Calculated properties

Formula & Symmetry & Case & Theory & Result \\
\hline
MnFeO3 & P-1 & start: HSE06 & G0W0@HSE06 & band gap by G0W0 from HSE06 2.40 eV; least direct gap within one spin by G0W0 from HSE06 2.54 eV; splitting of the conduction edge between the spins by G0W0 from HSE06 1.90 eV; splitting of the valence edge between the spins by G0W0 from HSE06 1.00 eV \\
CaFe2Se4 & I422 & start: HSE06 & G0W0@HSE06 & band gap by G0W0 from HSE06 2.21 eV \\
CdFeF4 & Cmmm & start: HSE06 & G0W0@HSE06 & band gap by G0W0 from HSE06 4.03 eV; least direct gap within one spin by G0W0 from HSE06 4.05 eV; splitting of the conduction edge between the spins by G0W0 from HSE06 0.00 eV; splitting of the valence edge between the spins by G0W0 from HSE06 0.00 eV \\
CdNiO2 & R-3m & start: HSE06 & G0W0@HSE06 & band gap by G0W0 from HSE06 2.46 eV; least direct gap within one spin by G0W0 from HSE06 2.50 eV; splitting of the conduction edge between the spins by G0W0 from HSE06 0.00 eV; splitting of the valence edge between the spins by G0W0 from HSE06 0.00 eV \\